Task: estimate the rMS-RPBEl result for Sr2BeSb2 (Cmc2_1).
Answer: volume of the unit cell (Z = 4) 661.9 Å³ and volume per atom 33.10 Å³

Q: What does SevenNet-l3i5 (machine-learned potential) give for ZrMoSi4 (P2)?
A: The volume of the unit cell (Z = 3) is 270.2 Å³.